First-principles data

crystal; symmetry; functional; result
ZnMnTe2; P-4m2, tetragonal; r2SCAN+rVV10; maximum sphere-projected spin moment 4.31 μB
MnIn3Br5; I4/mcm; r2SCAN+U+rVV10; maximum sphere-projected spin moment 4.41 μB
ZnNiOS; P63mc, hexagonal; DFT (r2SCAN); "maximum sphere-projected spin moment 1.55 μB; energy by which the best altermagnetic configuration is favored over the best non-altermagnetic one -21 meV per magnetic atom"
BaV2F8; C2/m, monoclinic; r2SCAN+U; maximum sphere-projected spin moment 1.50 μB
Cu2MnGeSe4; Pmn21; DFT (r2SCAN); "maximum sphere-projected spin moment 4.25 μB; energy by which the best altermagnetic configuration is favored over the best non-altermagnetic one -5.5 meV per magnetic atom"
EuTl3; P63/mmc; DFT (r2SCAN); maximum sphere-projected spin moment 6.91 μB
GdInTeSe; R3m, rhombohedral; r2SCAN+rVV10; maximum sphere-projected spin moment 7.00 μB
Zr6FeZn; I4/mmm, tetragonal; DFT (r2SCAN); maximum sphere-projected spin moment 2.07 μB
La2Mn3Sn5; Ibam, orthorhombic; DFT (r2SCAN); "maximum sphere-projected spin moment 3.97 μB; energy by which the best altermagnetic configuration is favored over the best non-altermagnetic one -29 meV per magnetic atom"
LiBaMnO3; Cmcm, orthorhombic; r2SCAN+U; maximum sphere-projected spin moment 3.22 μB
Fe3RuPt12; P4/mmm, tetragonal; DFT (r2SCAN); maximum sphere-projected spin moment 3.60 μB
Na3AcPu2S6; C2/m, monoclinic; DFT (r2SCAN); maximum sphere-projected spin moment 4.75 μB